{"compound": "Hf2PtS6", "space_group": "P-3m1", "method": "r²SCAN+D3(BJ)", "unit-cell volume [Å³]": 190.1, "number of atoms in the cell": 9}
{"compound": "MgTiO3", "space_group": "C2/m", "method": "PBE", "unit-cell volume (Z = 4) [Å³]": 214.6}
{"compound": "Al2Li3", "space_group": "R-3m, #166", "method": "PBE0", "unit-cell volume (hexagonal axes, 15 atoms) [Å³]": 240.8, "volume per atom [Å³]": 16.05}
{"compound": "AlInO3", "space_group": "P6_3/mmc, #194", "method": "PBEsol", "unit-cell volume (Z = 2) [Å³]": 109.5}
{"compound": "CsOs2P2", "space_group": "I4/mmm", "method": "PBE", "unit-cell volume [Å³]": 231.8, "number of formula units Z": 2}
{"compound": "WC-type CrC", "space_group": "P-6m2", "method": "r²SCAN", "unit-cell volume (2 atoms) [Å³]": 16.36, "volume per atom [Å³]": 8.180}
{"compound": "GeMnY", "space_group": "P6_3/mmc, #194", "method": "r²SCAN", "unit-cell volume (Z = 2) [Å³]": 120.4}
{"compound": "silver gallium telluride", "space_group": "I4/mcm, #140", "method": "PET-MAD-S 1.6 (machine-learned potential)", "unit-cell volume [Å³]": 424.2, "number of atoms in the cell": 16}
{"compound": "ruthenium diselenide", "space_group": "Pnnm, #58", "method": "WC", "unit-cell volume [Å³]": 108.3, "number of formula units Z": 2}
{"compound": "LiMgN", "space_group": "F-43m", "method": "MS1", "unit-cell volume (12 atoms) [Å³]": 121.1, "volume per atom [Å³]": 10.10}
{"compound": "NaH", "space_group": "P63/mmc", "method": "r²SCAN", "unit-cell volume (Z = 4) [Å³]": 110.9}
{"compound": "1T-platinum disulfide", "space_group": "P-3m1, #164", "method": "optB88-vdW", "unit-cell volume (Z = 1) [Å³]": 57.40}
{"compound": "GeO8Ti3", "space_group": "Imm2, #44", "method": "LDA", "unit-cell volume [Å³]": 270.7, "number of formula units Z": 2}
{"compound": "Be3Co", "space_group": "Fm-3m, #225", "method": "r²SCAN+rVV10", "unit-cell volume [Å³]": 130.7, "number of atoms in the cell": 16, "volume per atom [Å³]": 8.170}
{"compound": "AsBInSb", "space_group": "Pmm2, #25", "method": "PBE", "unit-cell volume (4 atoms) [Å³]": 95.32}
{"compound": "SrLaCuSTe2", "space_group": "Cmcm", "method": "PET-OMat-S (machine-learned potential)", "unit-cell volume [Å³]": 683.0, "number of atoms in the cell": 24, "volume per atom [Å³]": 28.46}
{"compound": "WMnMoAl", "space_group": "F-43m", "method": "r²SCAN", "unit-cell volume (16 atoms) [Å³]": 238.7}
{"compound": "AsGa2InP2", "space_group": "Imm2, #44", "method": "r²SCAN", "unit-cell volume (12 atoms) [Å³]": 273.0}
{"compound": "InAl3P4", "space_group": "P3m1", "method": "B1WC", "unit-cell volume (8 atoms) [Å³]": 171.0, "volume per atom [Å³]": 21.37}
{"compound": "antiperovskite InLu3N", "method": "PBE", "unit-cell volume [Å³]": 102.8, "number of atoms in the cell": 5}
{"compound": "Na3Mn2BiO6", "space_group": "C2", "method": "r²SCAN", "unit-cell volume (Z = 2) [Å³]": 292.7}
{"compound": "hexagonal ε-niobium nitride", "method": "PBEsol", "unit-cell volume (8 atoms) [Å³]": 84.70, "volume per atom [Å³]": 10.59}
{"compound": "InN4Sc3", "space_group": "Pmmn, #59", "method": "r²SCAN", "unit-cell volume [Å³]": 187.1, "number of formula units Z": 2}
{"compound": "Cd3Hg2Se4Te", "space_group": "Imm2, #44", "method": "MACE-MPA-0 (machine-learned potential)", "unit-cell volume [Å³]": 636.4, "number of formula units Z": 2}
{"compound": "C2CeTa", "space_group": "Pnma, #62", "method": "PBEsol", "unit-cell volume (16 atoms) [Å³]": 223.0, "volume per atom [Å³]": 13.94}
{"compound": "Rb2Cd3O4", "space_group": "C2/c", "method": "r²SCAN", "unit-cell volume (Z = 4) [Å³]": 677.5}
{"compound": "MnGa2", "space_group": "P4/mmm", "method": "r²SCAN", "unit-cell volume (Z = 1) [Å³]": 48.87}
{"compound": "NO4RuW", "space_group": "C2, #5", "method": "r²SCAN+rVV10", "unit-cell volume (Z = 8) [Å³]": 613.2}
{"compound": "BPd2", "space_group": "C2/m, #12", "method": "HSE06", "unit-cell volume [Å³]": 143.4, "number of atoms in the cell": 12}
{"compound": "AcNaPb2S2Se2", "space_group": "Imm2, #44", "method": "SevenNet-l3i5 (machine-learned potential)", "unit-cell volume (Z = 2) [Å³]": 457.2}
{"compound": "HfZr3Ti5", "space_group": "P-6m2", "method": "r²SCAN", "unit-cell volume [Å³]": 180.5, "number of formula units Z": 1}
{"compound": "NaNpO(PO4)", "space_group": "C2/c", "method": "r²SCAN", "unit-cell volume [Å³]": 461.4, "number of formula units Z": 4}